crystal, space group, functional, result
2H-CuAlO2, P63/mmc, r²SCAN, unit cell volume (Z = 2) 79.20 Å³
ScMnPt2, Pmmm, r²SCAN, unit cell volume (Z = 1) 65.12 Å³
Cu2CaSiO4, I-42m, GGA-PBEsol, unit cell volume (Z = 2) 185.3 Å³; volume per atom 11.58 Å³
CdCl2, R-3m, PBE+D3(BJ), unit cell volume (hexagonal axes) 227.1 Å³; number of formula units Z 3; volume per atom 25.24 Å³